## cubic CoIrGaAl in F-43m
r²SCAN results
E_hull: 37 meV/atom
cohesive energy: 5.15 eV/atom
Fermi-level density of states: 0.23 per eV per atom
γ_bare: 2.20 mJ/(mol K²)
ρ: 11.27 g/cm3
spin-orbit-corrected formation energy per atom: -0.564 eV/atom

## Ni3ZnB in P63/mmc
r²SCAN results
E_hull: 121 meV/atom
cohesive energy: 4.48 eV/atom
Fermi-level density of states: 0.55 per eV per atom
γ_bare: 6.50 mJ/(mol K²)
ρ: 8.13 g/cm3

## orthorhombic Sc6Ni5Pt in Cmmm
r²SCAN results
E_hull: 5 meV/atom
cohesive energy: 5.04 eV/atom
Fermi-level density of states: 0.64 per eV per atom
γ_bare: 18.0 mJ/(mol K²)
ρ: 6.57 g/cm3
spin-orbit-corrected formation energy per atom: -0.609 eV/atom

## trigonal Mo3Fe8Ru in P3m1
r²SCAN results
E_hull: 155 meV/atom
cohesive energy: 4.89 eV/atom
Fermi-level density of states: 0.98 per eV per atom
γ_bare: 27.6 mJ/(mol K²)
ρ: 8.97 g/cm3

## orthorhombic Y6Pd2Zn in Immm
r²SCAN results
E_hull: 17 meV/atom
cohesive energy: 4.31 eV/atom
Fermi-level density of states: 0.98 per eV per atom
γ_bare: 20.70 mJ/(mol K²)
ρ: 5.73 g/cm3

## Y2NiIr in P21/m
r²SCAN results
E_hull: 6 meV/atom
cohesive energy: 5.67 eV/atom
Fermi-level density of states: 0.51 per eV per atom
γ_bare: 4.76 mJ/(mol K²)
ρ: 8.54 g/cm3
spin-orbit-corrected formation energy per atom: -0.652 eV/atom

## La8As4P3S in R-3m
r2SCAN+rVV10 results
E_hull: 4 meV/atom
cohesive energy: 5.67 eV/atom
Fermi-level density of states: 0.18 per eV per atom
γ_bare: 6.7 mJ/(mol K²)
ρ: 5.65 g/cm3

## VMoRu in P4/nmm
r²SCAN results
E_hull: 85 meV/atom
cohesive energy: 5.68 eV/atom
Fermi-level density of states: 0.66 per eV per atom
γ_bare: 4.68 mJ/(mol K²)
ρ: 9.66 g/cm3

## orthorhombic Hf2NiN in Cmcm
r²SCAN results
E_hull: 91 meV/atom
cohesive energy: 6.67 eV/atom
Fermi-level density of states: 0.52 per eV per atom
γ_bare: 4.88 mJ/(mol K²)
ρ: 12.79 g/cm3
spin-orbit-corrected formation energy per atom: -1.127 eV/atom

## monoclinic Ca5Ni4 in C2/m
r²SCAN results
E_hull: 76 meV/atom
cohesive energy: 3.26 eV/atom
Fermi-level density of states: 0.48 per eV per atom
γ_bare: 10.26 mJ/(mol K²)
ρ: 3.50 g/cm3

## Sm2Al3Ge4 in Cmce
r²SCAN results
E_hull: 53 meV/atom
Fermi-level density of states: 0.23 per eV per atom
γ_bare: 4.86 mJ/(mol K²)
ρ: 6.29 g/cm3

## tetragonal Rb2Cu2MnS4 in P42/mcm
r²SCAN results
E_hull: 15 meV/atom
cohesive energy: 3.61 eV/atom
Fermi-level density of states: 0.47 per eV per atom
γ_bare: 9.99 mJ/(mol K²)
ρ: 3.94 g/cm3

## La4Pd3Cu in Pmm2
r²SCAN results
E_hull: 9 meV/atom
cohesive energy: 4.65 eV/atom
Fermi-level density of states: 0.86 per eV per atom
γ_bare: 16.24 mJ/(mol K²)
ρ: 7.61 g/cm3

## orthorhombic U2PuN3 in Immm
r²SCAN results
E_hull: 10 meV/atom
cohesive energy: 6.30 eV/atom
Fermi-level density of states: 0.63 per eV per atom
γ_bare: 8.94 mJ/(mol K²)
ρ: 14.19 g/cm3
spin-orbit-corrected formation energy per atom: -1.588 eV/atom

## orthorhombic Ba2CuHfSe5 in Cmc21
r2SCAN+rVV10 results
E_hull: 60 meV/atom
cohesive energy: 4.80 eV/atom
Fermi-level density of states: 0.42 per eV per atom
γ_bare: 8.82 mJ/(mol K²)
ρ: 6.24 g/cm3
spin-orbit-corrected formation energy per atom: -1.605 eV/atom

## monoclinic Pd2Pt5Zn2 in C2/m
r²SCAN results
E_hull: 30 meV/atom
cohesive energy: 4.70 eV/atom
Fermi-level density of states: 0.82 per eV per atom
γ_bare: 17.28 mJ/(mol K²)
ρ: 16.47 g/cm3
spin-orbit-corrected formation energy per atom: -0.295 eV/atom

## Ti6Pt5Ga in C2/m
r²SCAN results
E_hull: 22 meV/atom
cohesive energy: 5.86 eV/atom
Fermi-level density of states: 0.59 per eV per atom
γ_bare: 16.7 mJ/(mol K²)
ρ: 11.96 g/cm3
spin-orbit-corrected formation energy per atom: -0.908 eV/atom

## trigonal NiCo2Te6 in P-31m
r2SCAN+rVV10 results
E_hull: 5 meV/atom
cohesive energy: 3.53 eV/atom
Fermi-level density of states: 0.39 per eV per atom
γ_bare: 8.19 mJ/(mol K²)
ρ: 7.71 g/cm3
spin-orbit-corrected formation energy per atom: -0.209 eV/atom

## tetragonal MgRh2Ga in P4/mmm
r²SCAN results
E_hull: 19 meV/atom
cohesive energy: 4.57 eV/atom
Fermi-level density of states: 0.27 per eV per atom
γ_bare: 2.56 mJ/(mol K²)
ρ: 8.86 g/cm3

## tetragonal Sr4Mg3 in I4/mmm
r²SCAN results
E_hull: 61 meV/atom
cohesive energy: 1.77 eV/atom
Fermi-level density of states: 0.90 per eV per atom
γ_bare: 14.91 mJ/(mol K²)
ρ: 2.50 g/cm3

## ZrMn6Al6 in Imm2
r²SCAN results
E_hull: 56 meV/atom
cohesive energy: 3.88 eV/atom
Fermi-level density of states: 0.38 per eV per atom
γ_bare: 11.8 mJ/(mol K²)
ρ: 4.99 g/cm3

## Ca6AuBi5 in Cmmm
r2SCAN+rVV10 results
E_hull: 116 meV/atom
cohesive energy: 3.34 eV/atom
Fermi-level density of states: 0.42 per eV per atom
γ_bare: 11.8 mJ/(mol K²)
ρ: 7.02 g/cm3
spin-orbit-corrected formation energy per atom: -0.852 eV/atom

## RhPt2Cu in P4/mmm
r²SCAN results
E_hull: 22 meV/atom
cohesive energy: 5.27 eV/atom
Fermi-level density of states: 0.68 per eV per atom
γ_bare: 6.40 mJ/(mol K²)
ρ: 16.4 g/cm3
spin-orbit-corrected formation energy per atom: -0.091 eV/atom

## tetragonal CaPdAuSi2 in I-4m2
r²SCAN results
E_hull: 0.0 meV/atom
cohesive energy: 4.45 eV/atom
Fermi-level density of states: 0.39 per eV per atom
γ_bare: 4.60 mJ/(mol K²)
ρ: 7.35 g/cm3
spin-orbit-corrected formation energy per atom: -0.675 eV/atom

## Ag2CoV2Se6 in C2/m
r²SCAN results
E_hull: 58 meV/atom
cohesive energy: 3.71 eV/atom
Fermi-level density of states: 0.04 per eV per atom
γ_bare: 1.1 mJ/(mol K²)
ρ: 5.77 g/cm3

## tetragonal ScRu4Sn6 in I-42m
r²SCAN results
E_hull: 58 meV/atom
cohesive energy: 4.69 eV/atom
Fermi-level density of states: 0.65 per eV per atom
γ_bare: 16.9 mJ/(mol K²)
ρ: 8.47 g/cm3
spin-orbit-corrected formation energy per atom: -0.250 eV/atom

## Ba2MgZn4Al3 in P-4m2
r²SCAN results
E_hull: 35 meV/atom
cohesive energy: 2.47 eV/atom
Fermi-level density of states: 0.45 per eV per atom
γ_bare: 10.6 mJ/(mol K²)
ρ: 4.58 g/cm3

## orthorhombic CaAgSn3 in Cmmm
r²SCAN results
E_hull: 101 meV/atom
cohesive energy: 3.19 eV/atom
Fermi-level density of states: 0.30 per eV per atom
γ_bare: 3.60 mJ/(mol K²)
ρ: 6.16 g/cm3
spin-orbit-corrected formation energy per atom: -0.239 eV/atom

## orthorhombic Au3InSn in Pmmn
r²SCAN results
E_hull: 26 meV/atom
cohesive energy: 3.33 eV/atom
Fermi-level density of states: 0.37 per eV per atom
γ_bare: 4.40 mJ/(mol K²)
ρ: 12.88 g/cm3
spin-orbit-corrected formation energy per atom: -0.145 eV/atom

## orthorhombic YIr2In5 in Immm
r²SCAN results
E_hull: 97 meV/atom
cohesive energy: 4.17 eV/atom
Fermi-level density of states: 0.36 per eV per atom
γ_bare: 6.72 mJ/(mol K²)
ρ: 10.01 g/cm3
spin-orbit-corrected formation energy per atom: -0.368 eV/atom

## orthorhombic Fe6NiPd5 in Immm
r²SCAN results
E_hull: 21 meV/atom
cohesive energy: 4.53 eV/atom
Fermi-level density of states: 0.59 per eV per atom
γ_bare: 16.7 mJ/(mol K²)
ρ: 9.65 g/cm3

## tetragonal Ni5AlSi in P4/mmm
r²SCAN results
E_hull: 68 meV/atom
cohesive energy: 4.91 eV/atom
Fermi-level density of states: 0.65 per eV per atom
γ_bare: 10.78 mJ/(mol K²)
ρ: 7.22 g/cm3